Simulation summary

Within r²SCAN, scrutinyite-type tin dioxide is found to have a volume of the unit cell of 142.4 Å³, a number of atoms in the cell of 12 and a volume per atom of 11.86 Å³.
TlSbO4 [P21/c, #14] was studied in r²SCAN, where its volume of the unit cell equals 155.4 Å³ and its number of formula units Z equals 2.
Within r²SCAN, Zr3Pt2 [P4/mbm, #127] is found to have a unit cell volume of 199.2 Å³ and a number of formula units Z of 2.
Li3P [Fm-3m] was studied in revPBE+D3(BJ)+SOC, where its cell volume V equals 179.6 Å³ and its number of formula units Z equals 4.